First-principles data

| Compound | Symmetry | System | Method | Remark | Result |
|---|---|---|---|---|---|
| Ru3RhCo6 | P3m1 | uniaxial [1-100] strain of +3% | HSEsol | - | spin polarization around the Fermi energy -15.90 %; largest atomic spin magnetic moment 2.204 Bohr magnetons |
| Pd2Ni12CuAg | Cmmm | - | r2SCAN meta-GGA | - | spin polarization around the Fermi energy -73.65 %; largest atomic spin magnetic moment 0.779 Bohr magnetons |
| FePt6Ni | P4/mmm | -2% biaxial strain in the (001) plane | DFT (PBEsol) | doubtful | spin polarization around the Fermi energy -20.97 % |
| PtFe6Ni7 | P4/mmm | at p = 6 GPa | BEEF-vdW | - | spin polarization around the Fermi energy -46.77 %; largest atomic spin magnetic moment 2.662 Bohr magnetons |
| Tl4IrO4 | C2/m | - | r2SCAN meta-GGA | - | spin polarization around the Fermi energy -77.38 %; largest atomic spin magnetic moment 1.331 Bohr magnetons |
| WCo6 | I4/mmm | - | TM | - | spin polarization around the Fermi energy -52.90 %; largest atomic spin magnetic moment 1.763 Bohr magnetons |
| Pd2Co3Pt2Ni | I-4m2 | -0.75% equibiaxial strain in (100) | DFT (PBEsol) | - | spin polarization around the Fermi energy -64.60 %; largest atomic spin magnetic moment 1.907 Bohr magnetons; strain energy per atom 1.370 meV atom⁻¹; mean biaxial stress (tension positive) -2.344 GPa |
| Mn2CoPt | P4/mmm | - | DFT (PBEsol) | - | spin polarization around the Fermi energy 33.36 %; maximum zone-centre phonon frequency ω_max of the modelled cell 286.8 cm-1; largest atomic spin magnetic moment 1.497 Bohr magnetons; mixing enthalpy with respect to Pm-3m Co3Pt and Pm-3m Mn3Pt -5.050 meV atom⁻¹ |
| SrAu3Ni2 | P6/mmm | - | MS1 | - | spin polarization around the Fermi energy -50.90 %; largest atomic spin magnetic moment 0.370 Bohr magnetons |
| MnPd7 | Fm-3m | - | TPSS | not the ground state; doubtful | spin polarization around the Fermi energy -20.04 % |
| TiFe2Ga | P4/mmm | - | r²SCAN-L | doubtful | spin polarization around the Fermi energy -37.76 % |
| FeCoNi | Pnma | (001) surface, 14.9 Å film | r2SCAN meta-GGA | doubtful: the cells may differ in a second way, such as a distortion that only some of them made, so their differences needn't come from the stated change | spin polarization around the Fermi energy -58.31 %; largest atomic spin magnetic moment 3.203 Bohr magnetons |